At the r²SCAN level, Ti2IrAl3 (space group P63/mmc) shows a Bader volume averaged over Ti sites of 12.1 Å³, a Bader volume averaged over Ir sites of 34.5 Å³ and a Bader volume averaged over Al sites of 9.9 Å³. At the r²SCAN level, LaMgSi (space group C2/m) shows a number of 5d electrons per lanthanum atom in filled states of 2.4, a band center ε_5d − E_F of occupied La states of -1.72 eV, a number of 4f electrons per lanthanum atom in filled states of 0.1, a band center ε_4f − E_F of occupied La states of -1.49 eV, a number of 3p electrons per silicon atom in filled states of 3.3 and a band center ε_3p − E_F of occupied Si states of -2.26 eV. According to r²SCAN, Re4 Si2 Th1 (space group No. 58) has an orbital-resolved DOS at E_F for Th 6d (eV⁻¹ per Th atom) of 0.21, an orbital-resolved DOS at E_F for Th 5f (eV⁻¹ per Th atom) of 0.17, an orbital-resolved DOS at E_F for Re 5d (eV⁻¹ per Re atom) of 0.46 and an orbital-resolved DOS at E_F for Si 3p (eV⁻¹ per Si atom) of 0.079. At the r²SCAN level, ordered CdS0.5Te0.5 (space group No. 31) (2 GPa) shows a lowest zone-center optical phonon frequency (negative if imaginary) of 29.18 cm^-1. According to r2SCAN + SOC, electrons in Hg1 In4 P4 S1 (space group No. 160) has a 600 K Seebeck coefficient when doped to 1e+18 carriers per cubic centimeter of -272 μV/K and a 600 K Seebeck coefficient when doped to 1e+19 carriers per cubic centimeter of -113 μV/K. At the r²SCAN level, Pt1 Zn1 Zr4 (space group No. 97) shows a density of states at the Fermi level of 0.87 per eV per atom. At the r²SCAN level, Fe1 Ge1 Hf1 (space group No. 189) shows a density ρ of 10.91 g/cm^3, a signed distance to the hull of all other phases (positive above) of 21 meV atom⁻¹ and an atomisation energy per atom of 5.51 eV/atom. At the r²SCAN level, Al1 Mn2 Si1 (space group No. 139) shows a density of states at the Fermi level of 0.62 per eV per atom. According to r²SCAN, Ba5 O1 S5 Sr1 (space group No. 8) has a directional harmonic mean hole mass ⟨1/m_h*⟩⁻¹ of 0.668 m_e and a formation energy referenced to the C2/m phases of Ba5SrO6 and Ba5SrS6 of 61.36 meV atom⁻¹. At the r²SCAN level, Al8 Au4 Si1 Y1 (space group No. 139) shows a ρλ product along the least favorable axis of 30.3 ×10⁻¹⁶ Ω m². According to r2SCAN+rVV10, NbB2(10-11) (P6/mmm) on BaSiO3(001) (P212121) has a shortest distance across the interface of 2.26 Å and an interface dipole Δ of 2.94 eV. According to GGA-PBEsol, MgCdIn4O8 (space group F-43m) has a static k value of 10.4. According to PET-OMat-S (machine-learned potential), Cu2 Sc3 Zn1 (space group No. 123) (remark: without LO-TO splitting) has a highest-frequency Γ mode without LO–TO splitting of 217 cm^-1. According to HSE, antiperovskite Ca3SnO (+2.25% equibiaxial strain in (110)) has a computed minimum direct band gap of 0.359 eV, an energy relative to the unstrained structure of 9.768 meV atom⁻¹ and an average in-plane normal stress (+ tensile, − compressive) of 2.967 GPa. At the r²SCAN level, Rh4CuNiAl6 (space group C2/m) shows a Cu–neighbour distance averaged over the 8 closest atoms of 2.565 Å and a Ni–neighbour distance averaged over the 8 closest atoms of 2.557 Å. At the r²SCAN level, Ir1 Ni1 (space group No. 59) (remark: metallic, and in good metals electrons carry most of the heat) shows an electron thermal conductivity k_e at 300 K (WF law) of 63 W/m·K, a K/μ of 2.21, a longitudinal wave speed c_L of 5.15 km s⁻¹, a speed of sound (transverse waves) of 2.74 km s⁻¹, an average sound velocity of 3.06 km s⁻¹, a Θ_D of 391 K and a minimum lattice thermal conductivity of 1.1 W/m·K. According to PET-OMat-S (machine-learned potential), Mg2 Se2 Te5 Zn5 (space group No. 160) has a lowest zone-center optical phonon frequency (negative if imaginary) of 20.77 cm^-1. According to r2SCAN shifted to the HSE06 gap, K1 Na1 O3 Te1 (space group No. 147) has a static index of refraction (electronic only) of 1.74, an optical permittivity ε_opt of 3.04, a real refractive index (589 nm) of 1.78, a birefringence in the long-wavelength limit of 0.104, a birefringence value (Δn) at λ = 589 nm of 0.116 and an Abbe coefficient of 28. At the r²SCAN level, the (1 1 0) surface of rock-salt CsF (terminated by CsF over CsF, from the bulk band edges) shows a valence band maximum below the vacuum level of 5.81 eV. According to r²SCAN, Ag6 Sc1 Y1 (space group No. 12) has an orbital-resolved DOS at E_F for Y 4d (eV⁻¹ per Y atom) of 0.94, an orbital-resolved DOS at E_F for Sc 3d (eV⁻¹ per Sc atom) of 1.00 and an orbital-resolved DOS at E_F for Ag 4d (eV⁻¹ per Ag atom) of 0.045. At the r²SCAN level, As2 Co1 Ru1 Ti1 V1 (space group No. 11) shows a shear modulus G of 89 GPa and a modulus of elasticity of 229 GPa. According to r²SCAN, Fe1 Ir2 (space group No. 63) has a F_vib(50 K) of 29 meV atom⁻¹, a F_vib(100 K) of 25 meV atom⁻¹, a F_vib(200 K) of 6 meV atom⁻¹, a F_vib(298 K) of -24 meV atom⁻¹, a F_vib(600 K) of -161 meV atom⁻¹ and a F_vib(1000 K) of -401 meV atom⁻¹. According to r2SCAN with HSE06 band edges, a substitutional As impurity at the S site (As_S) in Ag3 P1 S4 (space group No. 31) (Wyckoff 4b, (x, y, z) = (0.22, 0.66, 0.57)) (remark: further charges may be stable) has a number of unpaired electrons in the 0 charge state of 1 and a number of unpaired electrons in the -1 charge state of 0.00. At the r2SCAN+rVV10 level, Ce1 K1 S4 V1 (space group No. 11) shows a computed energy gap of 0.00 eV. At the r²SCAN level, La1 Sc3 (space group No. 187) shows a 450 nm reflectance of 62 %, a 550 nm reflectance of 62 %, a 633 nm reflectance of 65 % and a 650 nm reflectance of 65 %. According to r²SCAN, the (0 1 1) surface of Ni1 Pt2 V1 (space group No. 59) (NM calculation) has an E_surf of 2.35 J m⁻². According to r²SCAN, As2 Ba1 Pd2 (space group No. 11) has an electric field gradient V_zz at Ba of -1.21 ×10²¹ V/m², a (V_xx − V_yy)/V_zz at the Ba site of 0.37, a Ba NQCC (absolute value) of 6.92 MHz and a highest NQR transition frequency for Ba of 3.54 MHz. According to r²SCAN, Cu1 K1 Np1 S3 (space group No. 63) has a number of 3p electrons per potassium atom in filled states of 6.0, a centroid of the occupied K 3p PDOS (E_VBM = 0) of -13.61 eV, a number of 3d electrons per copper atom in filled states of 9.7, a centroid of the occupied Cu 3d PDOS (E_VBM = 0) of -1.97 eV, a number of 6d electrons per neptunium atom in filled states of 2.4 and a number of 5f electrons per neptunium atom in filled states of 4.0. According to HSE, Nb2 W5 (space group No. 166) ((0001) in-plane biaxial strain of +1%, no out-of-plane cell relaxation) (remark: doubtful: differences from other cells or methods may come from unequal k-meshes, smearings or other settings) has a lowest zone-center optical phonon frequency (negative if imaginary) of 142.4 cm^-1. According to r2SCAN+rVV10 with HSE06 band edges, Sr2Ge(100) (Pnma) deposited on YFeO3(110) (Pnma) has a valence-band edge of Sr2Ge above that of YFeO3 of 2.46 eV and a conduction-band edge of Sr2Ge above that of YFeO3 of -0.38 eV. At the r2SCAN+rVV10 level, I12 Ru1 Tb7 (space group No. 148) shows a magnetic moment at the ruthenium sites with 4f moments omitted of -0.09 Bohr magnetons. According to PET-OMAD-S (machine-learned potential), MAX-phase Zr2InN (+1% equibiaxial strain in (11-20)) has a lowest zone-center optical phonon frequency (negative if imaginary) of 56.24 cm^-1.